Calculated properties

Within PBE0, interstitial H next to interstitial H in monoclinic HfO2 (space group P21/c) is found to have a complex binding energy for (H_i-H_i)[2+] from H_i[+] + H_i[+] (energy released on pairing) of -0.15 eV, a complex binding energy for (H_i-H_i)[0] from H_i[-] + H_i[+] (energy released on pairing) of 1.05 eV and a complex binding energy for (H_i-H_i)[2-] from H_i[-] + H_i[-] (energy released on pairing) of -0.09 eV.
Within DFT (r2SCAN), SnRh8 (space group No. 139) is found to have a rhodium 4d density of states at the Fermi energy per eV per rhodium atom of 1.38, a tin 5s density of states at the Fermi energy per eV per tin atom of 0.034 and a tin 5p density of states at the Fermi energy per eV per tin atom of 0.093.